Calculated properties

We ran PBE+D3(BJ) on AlB₇N₈ (space group Pmm2) and found that its cell volume V (16 atoms) is 155.3 Å³.

When Li₆S₂HI (space group C2) is calculated with PET-OMat-S+D3(BJ) (machine-learned potential), the unit-cell volume (20 atoms) is 340.0 Å³ and the volume per atom is 17.00 Å³.

We ran r2SCAN+rVV10 on Pr3Mg7In4 (space group C2/m) and found that its cell volume V (28 atoms) is 713.4 Å³.

We ran DFT-r2SCAN on Ti₃BeB₅ (space group Amm2) and found that its cell volume V is 159.7 Å³ and its number of atoms in the cell is 18.

We ran r2SCANh on LuNbAl₄ (space group F4̄3m) and found that its unit cell volume is 412.6 Å³ and its number of formula units Z is 4.

When Mn₃InGaAs₄ (space group P3m1) is calculated with r2SCAN+rVV10, the cell volume V is 196.9 Å³ and the number of atoms in the cell is 9.

When MgY₃C (space group Pm3̄m) is calculated with DFT-PBEsol, the volume of the conventional unit cell (Z = 1) is 119.9 Å³ and the volume per atom is 23.97 Å³.

We ran DFT-PBE on 4H-Cu (space group P6₃/mmc) and found that its unit-cell volume (4 atoms) is 47.96 Å³.

We ran DFT-r2SCAN on TiMn₆Ir₆ (space group Cmmm) and found that its cell volume V (Z = 4) is 734.2 Å³.

When RbCd4P2Bi (space group R-3m) is calculated with DFT-PBEsol, the volume of the unit cell (hexagonal axes) is 655.9 Å³ and the number of formula units Z is 3.

We ran r2SCAN+rVV10 on UO2(SO4) (space group C2/m) and found that its volume of the unit cell (32 atoms) is 469.8 Å³.

When HfZr3Si4 (space group Pmmn) is calculated with DFT-PBEsol, the volume of the conventional unit cell is 280.6 Å³ and the number of formula units Z is 2.

When Nb2Se2S (space group P21/m) is calculated with DFT-r2SCAN, the unit cell volume is 198.6 Å³ and the number of atoms in the cell is 10.

When HfTa₃C₂ (space group P3̄m1) is calculated with DFT (LDA), the unit-cell volume (Z = 2) is 165.8 Å³ and the volume per atom is 13.82 Å³.

We ran DFT-r2SCAN on Pb₂Hg₂SeS₃ (space group P3m1) and found that its cell volume is 443.6 Å³ and its number of formula units Z is 2.

We ran DFT-PBE on ZrSiO₄ (space group I4̄m2) and found that its unit cell volume (Z = 2) is 140.3 Å³.

When SiGe₇ (space group R3) is calculated with GFN1-xTB (tight binding), the unit cell volume (hexagonal axes) is 533.3 Å³ and the number of formula units Z is 3.

When ordered Hg₀.₅Zn₀.₅Se₀.₅S₀.₅ (space group R3m) is calculated with HSE06+D3, the cell volume V (hexagonal axes, 12 atoms) is 281.8 Å³.

When SmZnSb2 (space group P4/nmm) is calculated with DFT-r2SCAN, the conventional cell volume is 202.2 Å³, the number of atoms in the cell is 8 and the volume per atom is 25.27 Å³.

When Zr₃Ti₃Ge₂P (space group P6̄2m) is calculated with PET-OMat-S (machine-learned potential), the cell volume V (Z = 1) is 158.4 Å³ and the volume per atom is 17.60 Å³.

When TaPtAl2 (space group Cmmm) is calculated with HISS, the conventional cell volume (8 atoms) is 122.7 Å³.

We ran PET-OMat-S (machine-learned potential) on B4P2AsSb (space group R3m) and found that its unit-cell volume (hexagonal axes, 24 atoms) is 333.8 Å³.

We ran HSE12s on ScCuAlSn (space group Pmmm) and found that its volume of the unit cell (Z = 1) is 72.50 Å³.

We ran PET-OMAD-S (machine-learned potential) on Sc₃CP (space group Cmcm) and found that its unit cell volume is 321.7 Å³ and its number of atoms in the cell is 20.

We ran DFT-r2SCAN on IrRh (space group P6̄m2) and found that its unit cell volume (Z = 1) is 28.14 Å³.

We ran EAM (force field) on CoAgAl₂ (space group P3m1) (remark: doubtful: it relaxed to a cell whose proportions differ from the given one's by over 8%) and found that its conventional cell volume (12 atoms) is 184.8 Å³.

We ran r2SCAN+rVV10 on La₄BiAs₂Se (space group P2/m) and found that its volume of the unit cell is 246.4 Å³ and its number of atoms in the cell is 8.

We ran HISS+SOC on Y₂RuNi₃ (space group R3̄m) and found that its cell volume (hexagonal axes) is 279.2 Å³ and its number of formula units Z is 3.

When Au is calculated with DFT-PBE, the unit cell volume is 71.82 Å³ and the number of atoms in the cell is 4.

When Ta₄Nb₂Mo (space group Cmmm) is calculated with DFT-PBEsol, the volume of the conventional unit cell (14 atoms) is 248.0 Å³ and the volume per atom is 17.72 Å³.

We ran r2SCAN+rVV10 on Cu₂HgSiTe₃S (space group Cm) and found that its unit cell volume (Z = 2) is 403.8 Å³ and its volume per atom is 25.24 Å³.

When Na2VNbO6 (space group Fm-3m) is calculated with DFT-r2SCAN, the cell volume V (40 atoms) is 449.5 Å³.